Crystal & Symmetry & Method & Result \\
\hline
A15 V3Sn & Pm-3n & GAM & cell volume V (Z = 2) 121.6 Å³ \\
DyLuS$_3$ & No. 146 & r2SCAN & cell volume V (hexagonal axes) 766.5 Å³; number of formula units Z 6; volume per atom 25.55 Å³ \\
BaFe$_2$Te$_3$ & No. 38 & r²SCAN+rVV10 & cell volume V (24 atoms) 721.9 Å³ \\
RbCaAs & P4/nmm & r2SCAN & cell volume V 210.2 Å³; number of atoms in the cell 6 \\
BaSBr & No. 71 & r2SCAN & cell volume V 426.1 Å³; number of formula units Z 4; volume per atom 35.51 Å³ \\
Ti$_3$W$_5$ & No. 65 & r2SCAN & cell volume V (Z = 2) 253.2 Å³ \\
LaY2In & P4/mmm & LDA & cell volume V 111.2 Å³; number of formula units Z 1; volume per atom 27.81 Å³ \\
ordered Cs$_{0.5}$Li$_{0.5}$Cl & No. 129 & r2SCAN & cell volume V (8 atoms) 228.3 Å³; volume per atom 28.54 Å³ \\